Calculated properties

## Sr2Ca3P4 (P21/c)
HSE06 with spin–orbit coupling results
Seebeck coefficient S of the undoped material at 900 K: -226 μV/K

## Ge₈Si₅Sn₃ (P3m1, #156), boron replacing silicon (site 1 of 5), substituted fraction x = 1/15
DFT (r2SCAN) results
substitution energy E_sub: 1.20 eV

## CuMgO₇P₂ (P1̄, #2), T = 600 K
DFT (r2SCAN) results
third- to second-order force ratio F3/F2 in percent at classical thermal displacements: 19
100 × τ_4ph⁻¹/τ_total⁻¹ for heat-carrying modes: 24
percentage contribution of tunneling to thermal conductivity: 30

## cobalt ruthenium telluride Co₅RuTe₁₂ (C2/m, #12)
r2SCAN+rVV10 results
atomic volume: 23.3 Å^3/atom

## Cs₂SSb₂Te₃ (P1, #1)
DFT (r2SCAN) results
E_f: -0.69 eV/atom

## bismuth telluride Bi₂Te₃ (R3m, #160), 2D sheet, N = 3 layers
HSE06+D3 results
remark: doubtful
surface ionization potential: 5.36 eV
measured: Bi2Te3 (R-3m): surface ionisation energy 5.3 eV (photoemission threshold)

## Ti-V compound TiV₂ (I4/mmm, #139)
DFT (r2SCAN) results
atomic volume: 15.4 Å^3/atom

## sodium gold arsenide Na₂AuAs (Cmcm, #63), mobile holes (h⁺)
HSE06 with spin–orbit coupling results
600 K Seebeck coefficient when doped to 1e+18 carriers per cubic centimeter: 617 μV/K
600 K Seebeck coefficient when doped to 1e+19 carriers per cubic centimeter: 435 μV/K
600 K Seebeck coefficient when doped to 1e+20 carriers per cubic centimeter: 240 μV/K
600 K Seebeck coefficient when doped to 1e+21 carriers per cubic centimeter: 73 μV/K

## Mo3Co on amorphous ZrO2
DFT (r2SCAN) results
remark: a learned potential made the glass; this method failed a lab check: effective work function on HfO₂
effective work function: 4.042 eV

## RbTl2IrBr6 (Pmmn)
r2SCAN+rVV10 results
atomic volume: 36.3 Å^3/atom

## GdCo2B2C (I4/mmm)
DFT (r2SCAN) results
bare plasma frequency ωpl: 3.13 eV
Fermi-surface rms average of vF: 3.34 ×10⁵ m/s
interconnect figure of merit ρλ: 17.5 ×10⁻¹⁶ Ω m²
lowest plasma frequency ωp: 2.21 eV
largest intraband plasma frequency: 3.50 eV
ρ0λ along the best axis: 14.1 ×10⁻¹⁶ Ω m²

## cubic K2SiF6 (Fm-3m), holes
r2SCAN with spin–orbit coupling results
remark: The holes are so heavy that they may hop rather than move in bands, which the calculation assumes
900 K Seebeck coefficient when doped to 1e+18 carriers per cubic centimeter: 911 μV/K
900 K Seebeck coefficient when doped to 1e+19 carriers per cubic centimeter: 713 μV/K
900 K Seebeck coefficient when doped to 1e+20 carriers per cubic centimeter: 514 μV/K
900 K Seebeck coefficient when doped to 1e+21 carriers per cubic centimeter: 315 μV/K

## K2Sn(NH2)6 (R-3)
DFT (r2SCAN) results
electric field gradient (EFG) Vzz at potassium nuclei: -1.73 ×10²¹ V/m²
potassium electric field gradient (EFG) asymmetry parameter: 0.00
magnitude of e²qQ/h at the K site: 2.53 MHz
highest K NQR frequency: 1.26 MHz
electric field gradient (EFG) Vzz at tin nuclei: 1.47 ×10²¹ V/m²
tin electric field gradient (EFG) asymmetry parameter: 0.00

## Cr-Pd-Au compound CrPd₃Au (C2/c, #15), (0 0 1) surface plane, film thickness 4.5 Å
PBEsol+DMFT results
remark: not the ground state
max. long-lived d moment (PM state): 4.450 μ_B
largest unscreened (instantaneous) d-shell local moment: 4.520 μ_B

## cadmium lead oxide CdPb₅O₆, 2D sheet, cell parameters taken from CdSn₅O₆
DFT (r2SCAN) results
remark: doubtful
ionization potential: 4.73 eV

## ZnSnO2 (C2/m)
DFT (r2SCAN) results
average frequency weighted by the Zn partial VDOS: 177 cm-1
average frequency weighted by the Sn partial VDOS: 128 cm-1
average frequency weighted by the O partial VDOS: 392 cm-1

## monoclinic HfO₂, magnesium replacing hafnium complexed with lanthanum replacing hafnium
hybrid DFT (HSE06) results
remark: the host may rearrange around La_Hf–Mg_Hf(0); the host may rearrange around La_Hf–Mg_Hf(-1)
transition level ε(0/-) measured from the VBM: 0.88 eV
transition level ε(0/-) measured down from the CBM: 4.81 eV

## Ge₂Ir₃P₂ (P2₁/c, #14)
DFT (r2SCAN) results
ε″ (interband, 0.5 eV): 21
ε″ (interband, 0.75 eV): 24
ε″ (interband, 1 eV): 27
ε″ (interband, 1.25 eV): 25
ε″ (interband, 1.5 eV): 18
ε″ (interband, 2 eV): 16

## C₈H₂₀Br₂CoO₆ (P1̄, #2)
r2SCAN+rVV10 results
mean atomic spin moment of cobalt including its induced spin density: 3 μ_B

## zinc iron oxide ZnFe₅O₈ (F4̄3m, #216)
DFT (r2SCAN) results
first-neighbor distance r(Fe–O): 1.90 Å
first-neighbor distance r(Zn–O): 1.95 Å

## SrLiSb (P-6m2), on the lattice of SrLiBi
PET-OMat-S (machine-learned potential) results
wavenumber of the lowest-lying optical phonon at the Brillouin zone centre (negative if imaginary): 65.35 cm-1

## Cd₄SSe₂Te (I4̄2m, #121)
r2SCAN+rVV10 results
E_f: -0.68 eV/atom

## ScTaO4 (C2/c), on the lattice of LuTaO4
DD-RSH-CAM results
computed smallest valence-to-conduction band gap at the same k-point: 6.627 eV

## barium aluminum sulfide Ba₃Al₂S₆ (C2/c, #15), T = 600 K
r2SCAN+rVV10 results
frequency at which the normalised accumulated lattice thermal conductivity for 100 nm crystallites reaches 50%: 34 cm-1
frequency at which the normalised accumulated lattice thermal conductivity for 100 nm crystallites reaches 90%: 161 cm-1